{"compound": "(10-10)-oriented hexagonal Y3CBi surface", "space_group": "#194", "system": "17.5 Å thick", "method": "r2SCAN", "near-Fermi-level density of states (DOS, window half-width ≈ 0.2 eV) [states/eV per atom]": 0.866}
{"compound": "Ag2Pt3O8", "space_group": "C2/m", "method": "r2SCAN", "Ag 4d partial density of states at the Fermi level per eV per Ag atom": 0.28, "Pt 5d partial density of states at the Fermi level per eV per Pt atom": 0.24, "O 2p partial density of states at the Fermi level per eV per O atom": 0.18}
{"compound": "monoclinic C4H12AlN", "space_group": "#14", "method": "r²SCAN+rVV10", "average Bader charge of N [e]": -1.59, "average Bader charge of H [e]": -0.11, "average Bader charge of Al [e]": 2.36, "average Bader charge of C [e]": 0.14}
{"compound": "CaZn(SO4)2", "space_group": "P-3", "method": "r²SCAN shifted to the HSE06 gap", "ordinary refractive index at 589 nm": 1.66, "n (E ∥ c, λ = 589 nm)": 1.67}
{"compound": "orthorhombic Ca2MgMoN4", "space_group": "#31", "method": "r2SCAN", "average Bader volume per Ca atom [Å^3]": 13.2, "average Bader volume per Mg atom [Å^3]": 5.7, "average Bader volume per Mo atom [Å^3]": 12.1, "average Bader volume per N atom [Å^3]": 19.5}
{"compound": "triclinic Ag16In16PSe15S15At", "space_group": "#1", "method": "HSEsol", "energy relative to competing phases [meV atom⁻¹]": 16}
{"compound": "orthorhombic HfGaAl6", "space_group": "#65", "method": "r2SCAN", "ΔHf [eV atom⁻¹]": -0.11}
{"compound": "β-LaSc3(BO3)4", "space_group": "R32", "system": "at 300 K", "method": "r2SCAN", "intragrain lattice thermal conductivity along a for a grain size of 100 nm [W m⁻¹ K⁻¹]": 2.7, "κL along b in a single 100 nm grain [W m⁻¹ K⁻¹]": 2.7, "lattice thermal conductivity along the c axis within a single 100 nm grain [W m⁻¹ K⁻¹]": 2.5}
{"compound": "monoclinic Bi2Te2O7", "space_group": "#12", "system": "ε_[100] = +1%, uniaxial", "method": "HSE06", "theoretical bandgap [eV]": 3.70}
{"compound": "tetragonal ThRh2B2C", "space_group": "#139", "system": "n-type carriers", "method": "r²SCAN with spin–orbit coupling", "remark": "The undoped crystal's own electrons and holes change the coefficient by 10 μV/K or more up to 10²¹ per cm³ at 300 K, up to 10²¹ at 600 K and up to 10²¹ at 900 K, and the second set's often at heavier doping and lower temperature too. Those values, of which some even have their sign reversed, hang on the overlap, and on giving electrons and holes the same relaxation time. r2SCAN can close a real gap", "Seebeck coefficient (1e+18 cm⁻³ doping, 600 K) [μV K⁻¹]": -1, "Seebeck coefficient (1e+19 cm⁻³ doping, 600 K) [μV K⁻¹]": -1, "Seebeck coefficient (1e+20 cm⁻³ doping, 600 K) [μV K⁻¹]": -1, "Seebeck coefficient (1e+21 cm⁻³ doping, 600 K) [μV K⁻¹]": -3}
{"compound": "cubic Ba4O3", "space_group": "#215", "method": "r²SCAN+rVV10", "band gap pressure coefficient [meV/GPa]": 21.9, "theoretical volume deformation potential of the band gap aV [eV]": -0.78, "theoretical dE_g^dir/d ln V [eV]": -0.47, "bulk modulus B [GPa]": 35.5}
{"compound": "Ca2SeS", "space_group": "R-3m", "method": "r2SCAN", "calcium phonon band centre [1/cm]": 180, "selenium phonon band centre [1/cm]": 133, "sulfur phonon band centre [1/cm]": 207}